DFT results

Within DFT (r2SCAN), Na3GaB4O9 (P2_1/m, No. 11) is found to have an elastic constant (C46) of -7.0 GPa.

Y4GeSb2Se (P2/m, No. 10) was studied in r2SCAN+rVV10, where its elastic constant (C11) equals 126 GPa, its elastic constant (C12) equals 35.8 GPa, its elastic constant (C13) equals 48.3 GPa, its elastic constant (C22) equals 121 GPa, its elastic constant (C23) equals 51.2 GPa and its elastic constant (C33) equals 112 GPa.

barium copper chromium fluoride (BaCuCrF7) (Cc, No. 9) was studied in r2SCAN+U, where its elastic constant (C46) equals 2.4 GPa.

intermetallic La3Co4Ni2 (C2/m, No. 12) was studied in DFT (r2SCAN), where its elastic constant (C44) equals 28.7 GPa, its elastic constant (C55) equals 41.4 GPa, its elastic constant (C66) equals 28.0 GPa, its elastic constant (C15) equals -3.0 GPa, its elastic constant (C25) equals -11.9 GPa and its elastic constant (C35) equals -8.9 GPa.

Sc4GaAsSe2 (P2/m, No. 10) was studied in DFT (r2SCAN), where its elastic constant (C46) equals 19.4 GPa.

scandium zirconium phosphide (ScZr3P4) (P2/c, No. 13) was studied in DFT (r2SCAN), where its elastic constant (C46) equals 37.9 GPa.

Within r2SCAN+U, weberite-type Ag2NiGaF7 is found to have an elastic constant (C11) of 142 GPa, an elastic constant (C12) of 72.4 GPa, an elastic constant (C13) of 58.4 GPa, an elastic constant (C22) of 126 GPa, an elastic constant (C23) of 67.8 GPa and an elastic constant (C33) of 106 GPa.

Th(AsO4)Cl (C2/m, No. 12) was studied in DFT (r2SCAN), where its elastic constant (C46) equals 1.4 GPa.

Within DFT (r2SCAN), calcium tungsten oxide (Ca2WO5) (P2_1/c, No. 14) is found to have an elastic constant (C11) of 288 GPa, an elastic constant (C12) of 71.3 GPa, an elastic constant (C13) of 58.4 GPa, an elastic constant (C22) of 222 GPa, an elastic constant (C23) of 65.1 GPa and an elastic constant (C33) of 225 GPa.

Within r2SCAN+rVV10, C12H17OP (P21) is found to have an elastic constant (C44) of 3.2 GPa, an elastic constant (C55) of 6.5 GPa, an elastic constant (C66) of 2.7 GPa, an elastic constant (C15) of 0.4 GPa, an elastic constant (C25) of 0.0 GPa and an elastic constant (C35) of 3.7 GPa.

hafnium titanium carbide (HfTi2C3) (Immm, No. 71) was studied in DFT (r2SCAN), where its elastic constant (C11) equals 506 GPa, its elastic constant (C12) equals 121 GPa, its elastic constant (C13) equals 131 GPa, its elastic constant (C22) equals 511 GPa, its elastic constant (C23) equals 126 GPa and its elastic constant (C33) equals 498 GPa.

Within DFT (r2SCAN), Ba2Pd6BSb (R-3m, No. 166) is found to have an elastic constant (C11) of 120 GPa, an elastic constant (C12) of 66.1 GPa, an elastic constant (C13) of 75.9 GPa, an elastic constant (C33) of 122 GPa, an elastic constant (C44) of 35.4 GPa and an elastic constant (C14) of -5.8 GPa.